Crystal  Symmetry  System  Functional  Remark  Result
K2Ce2S5  Cmce, #64  -  r2SCAN+rVV10 shifted to the HSE06 gap  -  refractive index at 589 nm for light polarized along a 2.69; refractive index at 589 nm for light polarized along b 3.23; c-axis refractive index at 589 nm 3.24
Y4AlBi  F-43m, #216  -  r2SCAN meta-GGA  -  first-neighbor distance r(Y–Bi) 3.09 Å; first-neighbor distance r(Y–Al) 3.11 Å
MgIn2GaSn2  Ibam, #72  -  r2SCAN meta-GGA  -  absorption cross section per unit volume of a small sphere in water from 400 to 700 nm 7.4 μm²/μm³; absorption cross section per unit volume of a small sphere in water from 700 to 1350 nm 2.0 μm²/μm³
Sc4Mg3Zn  P4/mmm  -  r2SCAN meta-GGA  -  shear modulus μ 31.6 GPa; modulus of elasticity 79.9 GPa; ν 0.26; density 3.00 g/cc; bulk modulus 56.1 GPa; universal anisotropy 4.2
Be2Si2P3As  C2  Sn substituting for Si, 1 in 16  vdW-DF-cx  doubtful: it includes the strain energy of another functional's geometry  energy of substitution 0.72 eV
Y2Se  P-3m1  -  r2SCAN+rVV10  -  L* (CIELAB colour) 67; CIE 1976 a* coordinate -3; b* 0.00; CIELAB chroma 3
Zr2PtSi2(100)  Immm, #71  3.8 Å slab  DFT (PBEsol)  -  surface energy 2.41 J/m^2
Cs2CdNp2Se6  C2/m, #12  -  r2SCAN+rVV10  -  average volume per atom 34.3 A^3/atom
4H-silicon carbide  -  As_{Si}-Be_{Si} complex  r2SCAN meta-GGA  -  (0/−) acceptor level above the valence band 0.41 eV
Ba2IrPdGe  P4/nmm, #129  -  r2SCAN meta-GGA  -  DOS(EF) 0.31 per eV per atom
CoHf3S6  R-3, #148  -  r2SCAN meta-GGA  -  formation energy -1.57 eV per atom
InPS4  I-4, #82  electrons in the conduction band  HSE06 + SOC  -  peak relaxation-time-normalized power factor at 300 K 9.8 ×10¹⁰ W/(m K² s); peak relaxation-time-normalized power factor at 600 K 25 ×10¹⁰ W/(m K² s); peak relaxation-time-normalized power factor at 900 K 33 ×10¹⁰ W/(m K² s)
Mo2Rh5Pt  Amm2, #38  -  r2SCAN meta-GGA  -  ε′(633 nm) 6.7; optical dielectric constant (imaginary part, 633 nm) 54
InGaF4  C2/c, #15  electrons in the conduction band  HSE06 + SOC  -  largest ratio of power factor to scattering time at 300 K with a thermopower of at least 100 μV/K in magnitude 3.0 ×10¹⁰ W/(m K² s); largest ratio of power factor to scattering time at 600 K with a thermopower of at least 100 μV/K in magnitude 31 ×10¹⁰ W/(m K² s)
I-42d SiO2(001) on Ibam SiS2(110)  -  -  r2SCAN+rVV10 with HSE06 band edges  -  valence band lineup (SiO2 measured from SiS2) -2.85 eV; conduction band lineup (SiO2 measured from SiS2) 1.10 eV
Sc2Ni2Pt  P4/mbm, #127  -  r2SCAN meta-GGA  -  average volume per atom 15.5 A^3/atom